{"compound": "Li3UN3", "space_group": "Pm-3m, no. 221", "method": "HSE06", "net magnetization [μB/atom]": 0.0}
{"compound": "Mn5FeCo4", "space_group": "P4/mmm, no. 123", "method": "r2SCAN", "net magnetization [μB/atom]": 1.8}
{"compound": "Ba4Hf3TiO12", "space_group": "P4/mmm, no. 123", "method": "HSE06", "net magnetization [μB/atom]": 0.0}
{"compound": "CsBa2UO5", "space_group": "Immm, no. 71", "method": "r2SCAN+U", "net magnetization [μB/atom]": 0.0}
{"compound": "PbLa3O6", "space_group": "R-3, no. 148", "method": "HSE06", "net magnetization [μB/atom]": 0.0}
{"compound": "U2Pt2In (100)", "space_group": "P4/mbm, no. 127", "system": "3.8 Å thick film", "method": "PBEsol", "remark": "not the ground state", "net magnetization [μB/atom]": 1.1}
{"compound": "Mn5Ge3", "space_group": "P63/mcm", "method": "r2SCAN", "net magnetization [μB/atom]": 1.9, "lab value": "saturation moment per atom = 1.56 μB (hexagonal Mn5Si3 (D8_8) type, earlier measurement)"}
{"compound": "TaMo3Se2S6", "space_group": "Pmm2, no. 25", "method": "r2SCAN+rVV10", "net magnetization [μB/atom]": 0.0}
{"compound": "Co2WAl", "space_group": "P4/mmm", "method": "r2SCAN", "net magnetization [μB/atom]": 0.0}
{"compound": "MgVO3", "space_group": "Cmcm, no. 63", "method": "r2SCAN+U", "net magnetization [μB/atom]": 0.0}
{"compound": "Cs2Pb3Po(CO3)2F2", "space_group": "R3m", "method": "PBE0", "net magnetization [μB/atom]": 0.0}
{"compound": "millerite (NiS)", "method": "LDA", "net magnetization [μB/atom]": 0.0}
{"compound": "Co4Ni8Zn3Ga", "space_group": "Pm-3m", "method": "r2SCAN", "net magnetization [μB/atom]": 0.7}
{"compound": "MgRh2PtB", "space_group": "P4/mmm, no. 123", "method": "r2SCAN", "net magnetization [μB/atom]": 0.1}
{"compound": "Pt3Ir2Co5", "space_group": "P3m1, no. 156", "system": "under biaxial strain of +1.5% in the (0001) plane", "method": "PBEsol", "net magnetization [μB/atom]": 1.0}
{"compound": "ZnIrF6", "space_group": "R-3", "method": "r2SCAN", "remark": "the magnetic order is undecided", "net magnetization [μB/atom]": 0.1}
{"compound": "Sc2Co2AgZn5", "space_group": "P4/mbm, no. 127", "method": "r2SCAN", "net magnetization [μB/atom]": 0.0}
{"compound": "NaCeTi2O6", "space_group": "R32", "method": "r2SCAN+U", "net magnetization [μB/atom]": 0.1}
{"compound": "Ta2Cr3Fe", "space_group": "R-3m, no. 166", "method": "LDA", "net magnetization [μB/atom]": 0.3}
{"compound": "BeCr2Se4", "space_group": "Fd-3m", "method": "r2SCAN", "net magnetization [μB/atom]": 0.0}
{"compound": "AuTiO3", "space_group": "Cmmm", "method": "HSE06", "net magnetization [μB/atom]": 0.0}
{"compound": "BaMgRhIn2", "space_group": "P4/mmm, no. 123", "method": "r2SCAN", "net magnetization [μB/atom]": 0.1}
{"compound": "Sc6In5Ga", "space_group": "Cmmm", "method": "r2SCAN", "net magnetization [μB/atom]": 0.0}
{"compound": "Heusler Co2MnGa", "space_group": "Fm-3m, no. 225", "method": "rev-vdW-DF2", "net magnetization [μB/atom]": 1.0, "lab value": "saturation moment per atom = 1.02 μB"}